Computed values

[r2SCAN+rVV10] a-SnO₂–MgO–SiO₂ (66 mol% SnO₂, 25 mol% MgO, 9 mol% SiO₂) (remark: a learned potential made the glass; this method failed its lab check; its conductivities tend to be low): kAF (T = 600 K) = 0.925 W m-1 K-1
[r2SCAN+rVV10] a-Ta₂O₅–HfO₂–GeO₂ (25.8 mol% Ta₂O₅, 41.5 mol% HfO₂, 32.7 mol% GeO₂) (remark: a learned potential made the glass; this method failed its lab check; its conductivities tend to be low): kAF (T = 100 K) = 0.339 W m-1 K-1, kAF (T = 150 K) = 0.453 W m-1 K-1, kAF (T = 200 K) = 0.537 W m-1 K-1, kAF (T = 250 K) = 0.599 W m-1 K-1, kAF (T = 400 K) = 0.708 W m-1 K-1, kAF (T = 500 K) = 0.745 W m-1 K-1
[r2SCAN+rVV10] a-Al₂O₃–SiO₂ (49.3 mol% Al₂O₃, 50.7 mol% SiO₂) (remark: a learned potential made the glass; this method failed its lab check; its conductivities tend to be low): kAF (T = 600 K) = 1.48 W m-1 K-1
[r2SCAN+rVV10] amorphous Si64Ca23Zr13 oxynitride with 44% N (remark: a learned potential made the glass; this method failed its lab check; its conductivities tend to be low): kAF (T = 100 K) = 0.426 W m-1 K-1, kAF (T = 150 K) = 0.608 W m-1 K-1, kAF (T = 200 K) = 0.736 W m-1 K-1, kAF (T = 250 K) = 0.829 W m-1 K-1, kAF (T = 400 K) = 0.991 W m-1 K-1, kAF (T = 500 K) = 1.05 W m-1 K-1
[r2SCAN+rVV10] a-Ge₁₉Te₇₄S₇ (at.%) (remark: a learned potential made the glass; this method failed its lab check; its conductivities tend to be low): kAF (T = 100 K) = 0.116 W m-1 K-1, kAF (T = 150 K) = 0.120 W m-1 K-1, kAF (T = 200 K) = 0.121 W m-1 K-1, kAF (T = 250 K) = 0.122 W m-1 K-1, kAF (T = 400 K) = 0.123 W m-1 K-1, kAF (T = 500 K) = 0.123 W m-1 K-1
[r2SCAN+rVV10] amorphous Si81Ca19 oxide (remark: a learned potential made the glass; the cells have voids; this method failed its lab check; its conductivities tend to be low): kAF (T = 100 K) = 0.445 W m-1 K-1, kAF (T = 150 K) = 0.610 W m-1 K-1, kAF (T = 200 K) = 0.723 W m-1 K-1, kAF (T = 250 K) = 0.804 W m-1 K-1, kAF (T = 400 K) = 0.948 W m-1 K-1, kAF (T = 500 K) = 1.00 W m-1 K-1
[r2SCAN+rVV10] a-Si₀.₈₂Al₀.₁₈O₀.₃₈N₁.₀₂ (remark: a learned potential made the glass; this method failed its lab check; its conductivities tend to be low): kAF (T = 600 K) = 1.65 W m-1 K-1
[r2SCAN+rVV10] a-SiO₂–CaO–B₂O₃ (87 mol% SiO₂, 9.3 mol% CaO, 3.6 mol% B₂O₃) (remark: a learned potential made the glass; this method failed its lab check; its conductivities tend to be low): kAF (T = 600 K) = 1.09 W m-1 K-1
[r2SCAN+rVV10] a-Si₀.₇₅Al₀.₂₅O₁.₃₆N₀.₃₄ (remark: a learned potential made the glass; this method failed its lab check; its conductivities tend to be low): kAF (T = 100 K) = 0.421 W m-1 K-1, kAF (T = 150 K) = 0.619 W m-1 K-1, kAF (T = 200 K) = 0.763 W m-1 K-1, kAF (T = 250 K) = 0.870 W m-1 K-1, kAF (T = 400 K) = 1.06 W m-1 K-1, kAF (T = 500 K) = 1.13 W m-1 K-1
[r2SCAN+rVV10] a-ZnO–SiO₂ (79 mol% ZnO, 21 mol% SiO₂) (remark: a learned potential made the glass; this method failed its lab check; its conductivities tend to be low): kAF (T = 600 K) = 0.754 W m-1 K-1
[r2SCAN+rVV10] a-Ta₂O₅–MgO–HfO₂ (37 mol% Ta₂O₅, 50.7 mol% MgO, 12.3 mol% HfO₂) (remark: a learned potential made the glass; this method failed its lab check; its conductivities tend to be low): kAF (T = 600 K) = 0.932 W m-1 K-1
[r2SCAN+rVV10] amorphous C56H44 at 2.476 g/cm³ (remark: a learned potential made the glass; the glass is under strong stress; this method failed its lab check; its conductivities tend to be low): kAF (T = 600 K) = 2.34 W m-1 K-1